DFT results

| Compound | Symmetry | Case | Functional | Remark | Result |
|---|---|---|---|---|---|
| non-crystalline TiO2 | - | As_Ti center | HSE06 | this method failed its lab check; a learned potential made the glass | standard deviation of the thermodynamic transition level ε(+1/0) with respect to the VBM, over sites 0.13 eV; standard deviation of the thermodynamic transition level ε(0/-1) with respect to the VBM, over sites 0.44 eV; standard deviation of the thermodynamic transition level ε(+1/-1) with respect to the VBM, over sites 0.18 eV |
| ordered MgGa0.5Al1.5 | R-3m | - | r2SCAN | - | elastic stiffness C11 111 GPa; elastic stiffness C12 47.6 GPa; elastic stiffness C13 46.2 GPa; elastic stiffness C33 110 GPa; elastic stiffness C44 27.8 GPa; elastic stiffness C14 3.8 GPa |
| Au5AgSi | P4/mmm | (113) face | r2SCAN | - | vacuum work function 4.98 eV |
| Au3Cu2Pt2 | P-1 | - | r2SCAN | - | real relative permittivity (n² − k²) at 633 nm -8.9; optical dielectric constant (imaginary part, 633 nm) 19 |
| CuAgCa | P4/nmm | - | MACE-MPA-0 (machine-learned potential) | without LO-TO splitting | highest Γ-point phonon frequency 163 cm⁻¹ |
| Ba2TcH6 | Fm-3m | - | r2SCAN | - | theoretical density 4.71 g/cm^3 |
| BiSnIn2 | P4/mmm | - | r2SCAN+rVV10 | - | volume 27.6 Å^3/atom |
| ZnRhY | Pnma | - | r2SCAN | - | width of the hyperbolic region 0.00 eV; ⟨ε2^inter⟩ (800–2500 nm) 36 |
| lithium tetraselenophosphate (Li3PSe4) | Pmn21 | - | PBEsol | - | volume 22.6 Å^3/atom |
| K3AcNp2S6 | C2/m | - | r2SCAN+rVV10 | - | convex hull distance ΔE_hull 6 meV atom⁻¹; cohesive energy per atom 4.93 eV per atom; theoretical density 4.95 g/cm^3; energy of formation including the spin-orbit interaction -1.955 eV per atom |
| MnO | P63mc | - | PBEsol | - | magnetic moment 2.50 μB per atom |
| CoNb4Si | P4/mcc | - | r2SCAN | - | bulk elastic modulus 200 GPa |